DFT results

Zr2PdGa in Amm2; r²SCAN; mean net atomic charge of Zr from Bader analysis 1.41 e; mean net atomic charge of Pd from Bader analysis -1.62 e; mean net atomic charge of Ga from Bader analysis -1.20 e
TmNiC2 in Amm2; r²SCAN; mean net atomic charge of Tm from Bader analysis 1.82 e; mean net atomic charge of Ni from Bader analysis 0.12 e; mean net atomic charge of C from Bader analysis -0.97 e
ScHfZr4 in Immm; r²SCAN; mean net atomic charge of Sc from Bader analysis 1.35 e; mean net atomic charge of Hf from Bader analysis 0.22 e; mean net atomic charge of Zr from Bader analysis -0.39 e
LaF3 in P-3c1; r²SCAN; mean net atomic charge of La from Bader analysis 2.41 e; mean net atomic charge of F from Bader analysis -0.80 e
MnSO4·H2O in C2/c; r²SCAN+U; mean net atomic charge of Mn from Bader analysis 1.63 e; mean net atomic charge of H from Bader analysis 0.65 e; mean net atomic charge of S from Bader analysis 4.10 e; mean net atomic charge of O from Bader analysis -1.41 e
EuAuP in P63/mmc; r²SCAN; mean net atomic charge of Eu from Bader analysis 1.44 e; mean net atomic charge of Au from Bader analysis -0.66 e; mean net atomic charge of P from Bader analysis -0.78 e
AgNb4P2S20 in C2/c; r²SCAN+rVV10; mean net atomic charge of Ag from Bader analysis 0.43 e; mean net atomic charge of Nb from Bader analysis 1.78 e; mean net atomic charge of P from Bader analysis 1.69 e; mean net atomic charge of S from Bader analysis -0.55 e
ordered Sr0.5Ca1.5Pb in Pmc21; r²SCAN; mean net atomic charge of Sr from Bader analysis 1.31 e; mean net atomic charge of Ca from Bader analysis 1.31 e; mean net atomic charge of Pb from Bader analysis -2.62 e
C6H6BrNO2 in P21/c; r²SCAN+rVV10; mean net atomic charge of C from Bader analysis 0.46 e; mean net atomic charge of H from Bader analysis 0.29 e; mean net atomic charge of O from Bader analysis -1.22 e; mean net atomic charge of N from Bader analysis -1.35 e; mean net atomic charge of Br from Bader analysis -0.72 e
Ca4BiSbS in Cmcm; r²SCAN+rVV10; mean net atomic charge of Ca from Bader analysis 1.43 e; mean net atomic charge of Bi from Bader analysis -2.04 e; mean net atomic charge of Sb from Bader analysis -2.09 e; mean net atomic charge of S from Bader analysis -1.58 e
V2MoS6 in C2/m; r²SCAN+rVV10; mean net atomic charge of V from Bader analysis 1.56 e; mean net atomic charge of Mo from Bader analysis 1.31 e; mean net atomic charge of S from Bader analysis -0.74 e
BaLaCuO2(BO3) in P4bm; r²SCAN; mean net atomic charge of Ba from Bader analysis 1.59 e; mean net atomic charge of La from Bader analysis 2.17 e; mean net atomic charge of Cu from Bader analysis 1.11 e; mean net atomic charge of B from Bader analysis 2.40 e; mean net atomic charge of O from Bader analysis -1.46 e
Cu3(P2O7)2 in P21/c; r²SCAN; mean net atomic charge of Cu from Bader analysis 1.44 e; mean net atomic charge of P from Bader analysis 3.87 e; mean net atomic charge of O from Bader analysis -1.41 e
C9H11ClN4 in P-1; r²SCAN+rVV10; mean net atomic charge of C from Bader analysis 0.54 e; mean net atomic charge of H from Bader analysis 0.04 e; mean net atomic charge of N from Bader analysis -1.27 e; mean net atomic charge of Cl from Bader analysis -0.20 e
NpRh3 in Pm-3m; r²SCAN; mean net atomic charge of Np from Bader analysis 1.39 e; mean net atomic charge of Rh from Bader analysis -0.46 e
Sr3GeTe4 in Pmn21; r²SCAN+rVV10; mean net atomic charge of Sr from Bader analysis 1.48 e; mean net atomic charge of Ge from Bader analysis 0.49 e; mean net atomic charge of Te from Bader analysis -1.23 e
CrNiRuGa in F-43m; r²SCAN; mean net atomic charge of Cr from Bader analysis 0.84 e; mean net atomic charge of Ni from Bader analysis -0.32 e; mean net atomic charge of Ru from Bader analysis -0.85 e; mean net atomic charge of Ga from Bader analysis 0.33 e
CaRhAg in Imma; r²SCAN; mean net atomic charge of Ca from Bader analysis 1.35 e; mean net atomic charge of Rh from Bader analysis -0.87 e; mean net atomic charge of Ag from Bader analysis -0.48 e
La3Cu2Zn in Cmmm; r²SCAN; mean net atomic charge of La from Bader analysis 1.18 e; mean net atomic charge of Cu from Bader analysis -1.24 e; mean net atomic charge of Zn from Bader analysis -1.06 e
K2CaThS4 in P2/m; r²SCAN+rVV10; mean net atomic charge of K from Bader analysis 0.81 e; mean net atomic charge of Ca from Bader analysis 1.53 e; mean net atomic charge of Th from Bader analysis 2.37 e; mean net atomic charge of S from Bader analysis -1.38 e
Tl2U3Te6 in C2/m; r²SCAN+rVV10; mean net atomic charge of Tl from Bader analysis 0.50 e; mean net atomic charge of U from Bader analysis 1.70 e; mean net atomic charge of Te from Bader analysis -1.02 e
Y2GaGe in Amm2; r²SCAN; mean net atomic charge of Y from Bader analysis 1.54 e; mean net atomic charge of Ga from Bader analysis -1.35 e; mean net atomic charge of Ge from Bader analysis -1.73 e
HfFeSn in Cmcm; r²SCAN; mean net atomic charge of Hf from Bader analysis 1.12 e; mean net atomic charge of Fe from Bader analysis -0.47 e; mean net atomic charge of Sn from Bader analysis -0.65 e
Sr2Ca2Pd3 in C2/m; r²SCAN; mean net atomic charge of Sr from Bader analysis 1.24 e; mean net atomic charge of Ca from Bader analysis 1.26 e; mean net atomic charge of Pd from Bader analysis -1.67 e
MgPt6Ga8 in R-3; r²SCAN; mean net atomic charge of Mg from Bader analysis 1.63 e; mean net atomic charge of Pt from Bader analysis -1.25 e; mean net atomic charge of Ga from Bader analysis 0.73 e
V12PdGa3 in Pmmm; r²SCAN; mean net atomic charge of V from Bader analysis 0.45 e; mean net atomic charge of Pd from Bader analysis -1.84 e; mean net atomic charge of Ga from Bader analysis -1.18 e
C16H20F12O4 in P-1; r²SCAN+rVV10; mean net atomic charge of C from Bader analysis 0.74 e; mean net atomic charge of H from Bader analysis 0.04 e; mean net atomic charge of O from Bader analysis -1.12 e; mean net atomic charge of F from Bader analysis -0.67 e
CaAu2Ga in R-3m; r²SCAN; mean net atomic charge of Ca from Bader analysis 1.47 e; mean net atomic charge of Au from Bader analysis -0.96 e; mean net atomic charge of Ga from Bader analysis 0.45 e
Ti4Cr2Al3C3 in C2/c; r²SCAN; mean net atomic charge of Ti from Bader analysis 1.43 e; mean net atomic charge of Cr from Bader analysis 0.66 e; mean net atomic charge of Al from Bader analysis -0.51 e; mean net atomic charge of C from Bader analysis -1.84 e
Ca3AlBi3 in Cmce; r²SCAN+rVV10; mean net atomic charge of Ca from Bader analysis 1.41 e; mean net atomic charge of Al from Bader analysis 1.32 e; mean net atomic charge of Bi from Bader analysis -1.85 e
CaCuVTe3 in P21/m; r²SCAN+rVV10; mean net atomic charge of Ca from Bader analysis 1.46 e; mean net atomic charge of Cu from Bader analysis 0.15 e; mean net atomic charge of V from Bader analysis 1.17 e; mean net atomic charge of Te from Bader analysis -0.92 e
CaNpF6 in Fm-3m; r²SCAN+U; mean net atomic charge of Ca from Bader analysis 1.72 e; mean net atomic charge of Np from Bader analysis 2.84 e; mean net atomic charge of F from Bader analysis -0.76 e